Computed values

Rb₂Gd₄Cu₄S₉ (space group C2/m, No. 12) by r2SCAN -> rms displacement at 298 K (Rb, a) 0.122 Å, rms displacement at 298 K (Rb, b) 0.119 Å, rms displacement at 298 K (Rb, c) 0.142 Å, rms displacement at 298 K (Gd, a) 0.089 Å, rms displacement at 298 K (Gd, b) 0.079 Å, rms displacement at 298 K (Gd, c) 0.084 Å
K₂P₂O₅F₂ (space group C2/c, No. 15) by r2SCAN -> rms displacement at 298 K (O, a) 0.157 Å, rms displacement at 298 K (O, b) 0.192 Å, rms displacement at 298 K (O, c) 0.150 Å, rms displacement at 298 K (F, a) 0.190 Å, rms displacement at 298 K (F, b) 0.188 Å, rms displacement at 298 K (F, c) 0.207 Å
Sr₂PbZrO₆ (space group P2₁/c, No. 14) by r2SCAN -> rms displacement at 298 K (Zr, a) 0.060 Å, rms displacement at 298 K (Zr, b) 0.060 Å, rms displacement at 298 K (Zr, c) 0.060 Å, rms displacement at 298 K (O, a) 0.090 Å, rms displacement at 298 K (O, b) 0.093 Å, rms displacement at 298 K (O, c) 0.092 Å
6H-zinc(II) selenide by r2SCAN -> rms displacement at 298 K (Zn, c) 0.112 Å, rms displacement at 298 K (Zn, perpendicular to c) 0.112 Å, rms displacement at 298 K (Se, c) 0.096 Å, rms displacement at 298 K (Se, perpendicular to c) 0.096 Å
RuAsP (space group Pmn2₁, No. 31) by r2SCAN -> rms displacement at 298 K (P, a) 0.063 Å, rms displacement at 298 K (P, b) 0.056 Å, rms displacement at 298 K (P, c) 0.058 Å
Ag₂CuMnO₄ (space group P2/m, No. 10) by r²SCAN+U -> rms displacement at 298 K (Mn, a) 0.071 Å, rms displacement at 298 K (Mn, b) 0.061 Å, rms displacement at 298 K (Mn, c) 0.065 Å, rms displacement at 298 K (O, a) 0.091 Å, rms displacement at 298 K (O, b) 0.077 Å, rms displacement at 298 K (O, c) 0.079 Å
BiP3O9 (space group P21/c) by r2SCAN -> rms displacement at 298 K (O, a) 0.121 Å, rms displacement at 298 K (O, b) 0.110 Å, rms displacement at 298 K (O, c) 0.114 Å
CsCr₅Se₈ (space group C2/m, No. 12) by r2SCAN -> rms displacement at 298 K (Cs, a) 0.174 Å, rms displacement at 298 K (Cs, b) 0.113 Å, rms displacement at 298 K (Cs, c) 0.147 Å, rms displacement at 298 K (Cr, a) 0.084 Å, rms displacement at 298 K (Cr, b) 0.079 Å, rms displacement at 298 K (Cr, c) 0.085 Å
BaSrAg₂Se₂F₂ (space group P4mm, No. 99) by r2SCAN -> rms displacement at 298 K (Se, c) 0.109 Å, rms displacement at 298 K (Se, perpendicular to c) 0.102 Å, rms displacement at 298 K (F, c) 0.115 Å, rms displacement at 298 K (F, perpendicular to c) 0.107 Å
LaMgPd (space group P-62m, No. 189) by r2SCAN -> rms displacement at 298 K (La, c) 0.106 Å, rms displacement at 298 K (La, perpendicular to c) 0.109 Å, rms displacement at 298 K (Mg, c) 0.119 Å, rms displacement at 298 K (Mg, perpendicular to c) 0.113 Å, rms displacement at 298 K (Pd, c) 0.111 Å, rms displacement at 298 K (Pd, perpendicular to c) 0.130 Å
CoP₂O₆ (cobalt metaphosphate) (space group C2/c, No. 15) by r²SCAN+U -> rms displacement at 298 K (O, a) 0.086 Å, rms displacement at 298 K (O, b) 0.102 Å, rms displacement at 298 K (O, c) 0.091 Å
RbK₂Mn₂F₇ (space group I4/mmm, No. 139) by r²SCAN+U -> rms displacement at 298 K (Rb, c) 0.116 Å, rms displacement at 298 K (Rb, perpendicular to c) 0.117 Å, rms displacement at 298 K (K, c) 0.109 Å, rms displacement at 298 K (K, perpendicular to c) 0.165 Å, rms displacement at 298 K (Mn, c) 0.093 Å, rms displacement at 298 K (Mn, perpendicular to c) 0.084 Å
Eu₄OBr₆ (space group P6₃mc, No. 186) by r²SCAN+rVV10 -> rms displacement at 298 K (Eu, c) 0.120 Å, rms displacement at 298 K (Eu, perpendicular to c) 0.120 Å, rms displacement at 298 K (O, c) 0.112 Å, rms displacement at 298 K (O, perpendicular to c) 0.104 Å, rms displacement at 298 K (Br, c) 0.133 Å, rms displacement at 298 K (Br, perpendicular to c) 0.127 Å
CrB-type YGe by r2SCAN -> rms displacement at 298 K (Y, a) 0.073 Å, rms displacement at 298 K (Y, b) 0.073 Å, rms displacement at 298 K (Y, c) 0.076 Å, rms displacement at 298 K (Ge, a) 0.076 Å, rms displacement at 298 K (Ge, b) 0.086 Å, rms displacement at 298 K (Ge, c) 0.081 Å
LiSr₂CoN₂ (space group P4₂/mnm, No. 136) by r2SCAN -> rms displacement at 298 K (N, c) 0.104 Å, rms displacement at 298 K (N, perpendicular to c) 0.092 Å
Pd₂Se₃ (space group Cmcm, No. 63) by r²SCAN+rVV10 -> rms displacement at 298 K (Pd, a) 0.106 Å, rms displacement at 298 K (Pd, b) 0.132 Å, rms displacement at 298 K (Pd, c) 0.101 Å, rms displacement at 298 K (Se, a) 0.112 Å, rms displacement at 298 K (Se, b) 0.125 Å, rms displacement at 298 K (Se, c) 0.119 Å